Computed values

[r2SCAN+rVV10] SbICl6 (P-1): volume = 31.6 Å³ per atom
[optB88-vdW] ZrMoN (P4/nmm): volume = 13.6 Å³ per atom
[r2SCAN+D3(BJ)] La2AsBr2 (C2/m): volume = 32.4 Å³ per atom
[r2SCAN+U] Mo2Sr2O5N (Pmmm): volume = 12.8 Å³ per atom